formula & space group & method & result \\
\hline
Cr1 O8 V3 & #2 & r²SCAN+U & unit-cell volume (24 atoms) 273.8 Å³ \\
C2 Hf4 O1 & #12 & DFT-r2SCAN & unit-cell volume 194.3 Å³; number of atoms in the cell 14 \\
TiTaSi4 & F222 & SevenNet-l3i5 (machine-learned potential) & unit-cell volume (24 atoms) 348.2 Å³ \\
Ca1 Ni4 Zn8 & #139 & DFT-r2SCAN & unit-cell volume 359.3 Å³; number of formula units Z 2 \\
rock-salt barium selenide & - & DFT-r2SCAN & unit-cell volume (Z = 4) 296.0 Å³; volume per atom 37.00 Å³ \\
PbAlO(BO3) & Pnma & DFT-r2SCAN & unit-cell volume 324.8 Å³; number of formula units Z 4 \\
Cd5 Pb1 Te6 & #146 & DFT-HSE06 & unit-cell volume (hexagonal axes) 1340 Å³; number of formula units Z 3 \\
Ag1 Au1 Ni4 Pd2 Sn4 & #71 & BEEF-vdW & unit-cell volume 451.7 Å³; number of atoms in the cell 24 \\
Heusler Rh2MnPb & - & r²SCAN+rVV10 & unit-cell volume (16 atoms) 253.8 Å³ \\
Cr3 Sn1 & #223 & DFT-r2SCAN & unit-cell volume 107.1 Å³; number of formula units Z 2 \\
Mo5 Ta1 & #10 & DFT-PBEsol & unit-cell volume 93.91 Å³; number of atoms in the cell 6 \\
Cu1 Ru2 Ti1 & #123 & DFT-PBEsol & unit-cell volume (4 atoms) 52.73 Å³; volume per atom 13.18 Å³ \\